## trigonal MgGeF6 (P312)
r²SCAN results
unit-cell volume (8 atoms): 88.24 Å³

## Au4Sn2BiSb (P2)
PBEsol results
volume of the unit cell (16 atoms): 370.2 Å³

## trigonal Te (P3121)
revPBE+D3 results
cell volume V (3 atoms): 92.85 Å³

## CuMg2CrSe4 (Cmmm)
r²SCAN+rVV10 results
unit cell volume: 301.1 Å³
number of formula units Z: 2

## tetragonal SmAgSb2 (samarium silver antimonide) (P4/nmm)
r²SCAN results
unit-cell volume (Z = 2): 202.6 Å³
volume per atom: 25.32 Å³

## monoclinic HfTeSe2 (P21/m)
vdW-DF-cx results
unit cell volume: 195.3 Å³
number of formula units Z: 2

## tetragonal intermetallic Sm5Ga3 (I4/mcm)
r²SCAN results
volume of the conventional unit cell (32 atoms): 869.8 Å³
volume per atom: 27.18 Å³

## GePN3 (Amm2)
PBEsol results
unit cell volume (10 atoms): 118.2 Å³

## A15 AuZr3 (Pm-3n)
PBEsol results
volume of the conventional unit cell: 161.7 Å³
number of atoms in the cell: 8

## MgCdZn3Se5 (Imm2)
r²SCAN+rVV10 results
unit cell volume: 485.1 Å³
number of atoms in the cell: 20
volume per atom: 24.26 Å³

## tetragonal intermetallic La6YCd (I-42m)
r²SCAN results
unit cell volume (16 atoms): 551.0 Å³
volume per atom: 34.44 Å³

## hexagonal intermetallic Co12Cu3Pd (P-6m2)
MACE-MPA-0 (machine-learned potential) results
unit-cell volume: 183.0 Å³
number of formula units Z: 1

## monoclinic AlZn2AgSeS3 (Cm)
PET-MAD-S 1.6 (machine-learned potential) results
unit cell volume: 338.7 Å³
number of atoms in the cell: 16

## orthorhombic BiAlO3 (bismuth aluminum oxide) (Imma)
r²SCAN results
unit cell volume: 215.5 Å³
number of formula units Z: 4

## rhombohedral Cd3Mg2S3Se2 (R3m)
optB88-vdW results
unit-cell volume (hexagonal axes): 781.0 Å³
number of atoms in the cell: 30

## Na2PdIn8 (P4/mmm)
r²SCAN results
unit cell volume: 264.9 Å³
number of formula units Z: 1